Compound, Symmetry, Method, Static refractive index n(0), High-frequency dielectric constant ε∞, Refractive index at 589 nm, Long-wavelength Δn, Birefringence Δn at 589 nm, Direct absorption onset at α = 1 μm⁻¹ [eV]
Al₂MoO₆ (aluminum molybdenum oxide), "P4₂/mnm, #136", r2SCAN shifted to the HSE06 gap, 2.31, 5.34, 2.45, 0.142, 0.148, 3.12
Bi₅Fe₂O₁₂ (bismuth iron oxide), "C2/m, #12", r2SCAN+U shifted to the HSE06 gap, 3.21, 10.3, 2.81, 0.523, 0.582, 0.70